Cl5GeKSr (C2/c, no. 15) was studied in r2SCAN+rVV10, where its average Bader volume per K atom equals 21.9 Å³, its average Bader volume per Sr atom equals 19.0 Å³, its average Bader volume per Ge atom equals 19.3 Å³ and its average Bader volume per Cl atom equals 34.6 Å³. Cu2InSe3 (copper indium selenide) (Cc, no. 9) was studied in DFT-r2SCAN, where its average Bader volume per Cu atom equals 14.9 Å³, its average Bader volume per In atom equals 20.9 Å³ and its average Bader volume per Se atom equals 29.0 Å³. AgAu2In3SrY2 (Amm2, no. 38) was studied in DFT-r2SCAN, where its average Bader volume per Sr atom equals 18.2 Å³, its average Bader volume per Y atom equals 16.6 Å³, its average Bader volume per Ag atom equals 23.4 Å³, its average Bader volume per Au atom equals 31.0 Å³ and its average Bader volume per In atom equals 26.0 Å³. Within DFT-r2SCAN, ScPdZnGa (F-43m) is found to have an average Bader volume per Sc atom of 10.8 Å³, an average Bader volume per Pd atom of 20.2 Å³, an average Bader volume per Zn atom of 14.9 Å³ and an average Bader volume per Ga atom of 16.9 Å³. LiRa2AlS4 (lithium radium aluminum sulfide) (P21/m, no. 11) was studied in r2SCAN+rVV10, where its average Bader volume per Li atom equals 3.7 Å³, its average Bader volume per Ra atom equals 30.2 Å³, its average Bader volume per Al atom equals 5.1 Å³ and its average Bader volume per S atom equals 34.6 Å³. Within DFT-r2SCAN, NSe2Ti6 (C2/m, no. 12) is found to have an average Bader volume per Ti atom of 12.7 Å³, an average Bader volume per N atom of 11.8 Å³ and an average Bader volume per Se atom of 21.8 Å³. Zr4P3S (R-3m) was studied in DFT-r2SCAN, where its average Bader volume per Zr atom equals 13.8 Å³, its average Bader volume per P atom equals 23.2 Å³ and its average Bader volume per S atom equals 23.9 Å³. intermetallic CuAu6Al2 (Fmmm, no. 69) was studied in DFT-r2SCAN, where its average Bader volume per Cu atom equals 11.1 Å³, its average Bader volume per Au atom equals 20.4 Å³ and its average Bader volume per Al atom equals 5.8 Å³. Within DFT-r2SCAN, intermetallic HfRhCuZn (I-4m2, no. 119) is found to have an average Bader volume per Hf atom of 13.0 Å³, an average Bader volume per Rh atom of 19.3 Å³, an average Bader volume per Cu atom of 13.8 Å³ and an average Bader volume per Zn atom of 13.2 Å³. Zr6PdPt (I4/mmm) was studied in DFT-r2SCAN, where its average Bader volume per Zr atom equals 19.5 Å³, its average Bader volume per Pd atom equals 22.5 Å³ and its average Bader volume per Pt atom equals 26.1 Å³. Cs2Na3H5 (C2/m) was studied in DFT-r2SCAN, where its average Bader volume per Cs atom equals 40.2 Å³, its average Bader volume per Na atom equals 10.9 Å³ and its average Bader volume per H atom equals 20.4 Å³. intermetallic Mg2Ag5Ga5 (C2/m, no. 12) was studied in DFT-r2SCAN, where its average Bader volume per Mg atom equals 6.1 Å³, its average Bader volume per Ag atom equals 20.0 Å³ and its average Bader volume per Ga atom equals 19.1 Å³.